DFT results

NaSrZnF₆ (P312, trigonal)
functional: DFT (r2SCAN)
energy above the convex hull: 64 meV per atom
cohesive energy E_c: 3.97 eV/atom
electronic density of states at the Fermi level N(E_F): 0.88 per eV per atom
band-structure Sommerfeld coefficient γ_band: 18.63 mJ/(mol K²)
volumetric mass density: 3.64 g/cm3